First-principles data

When Nb$_{2}$Mn [I4/mmm] is calculated with linear response in r²SCAN, the electron-phonon coupling λ in r2SCAN is 0.26.